DFT results

| compound | space group | method | remark | mixing energy relative to WNbS2Se2 and WNbS2Te2 in the R3m structure [meV atom⁻¹] |
|---|---|---|---|---|
| monoclinic W2Nb2S4Te3Se | Pm, No. 6 | LDA | doubtful: it includes the strain energy of another functional's geometry | -0.290 |